Zn(NH3)2Cl (space group C2/c) / r²SCAN+rVV10 / field gradient Vzz (Zn) 12.9 ×10²¹ V/m² / field gradient's asymmetry (Zn) 0.16 / quadrupole coupling size (Zn) 38.1 MHz / highest NQR line (Zn) 11.4 MHz / field gradient Vzz (N) -4.37 ×10²¹ V/m² / field gradient's asymmetry (N) 0.12
tetragonal Gd₂CoAl₄Ge₂ (gadolinium cobalt aluminum germanide) (space group I4/mmm) / r2SCAN meta-GGA / field gradient Vzz (Gd) 4.02 ×10²¹ V/m² / field gradient's asymmetry (Gd) 0.06 / quadrupole coupling size (Gd) 123 MHz / highest NQR line (Gd) 61.7 MHz / field gradient Vzz (Co) 1.90 ×10²¹ V/m² / field gradient's asymmetry (Co) 0.01